DFT results

Within r2SCAN, F₄MgRbTl [#107] (at 300 kelvin) is found to have a lattice thermal conductivity within one 100 nm grain (a) of 1.8 W/(m K), a lattice thermal conductivity within one 100 nm grain (b) of 1.8 W/(m K) and a lattice thermal conductivity within one 100 nm grain (c) of 0.52 W/(m K).